First-principles data

DFT (PBEsol) run on InGaBi2 (space group P-4m2) finished: unit cell volume = 139.0 Å³, number of formula units Z = 1
SCAN run on Na2PtF6 (space group P-3m1) finished: cell volume (9 atoms) = 107.8 Å³